formula & symmetry & functional & result \\
\hline
monoclinic Tl$_{4}$TbTe$_{5}$ & C2/m & r2SCAN+rVV10 & unit cell volume (Z = 2) 673.2 Å³ \\
CsCdI2Br & C2 & DFT-LDA & unit cell volume 713.3 Å³; number of formula units Z 4; volume per atom 35.66 Å³ \\
tetragonal Au$_{6}$InSb & I4/mmm & HISS & unit cell volume 304.7 Å³; number of formula units Z 2 \\
MgAlGaSnAs4 & I-4 & r²SCAN & volume of the unit cell (16 atoms) 401.6 Å³ \\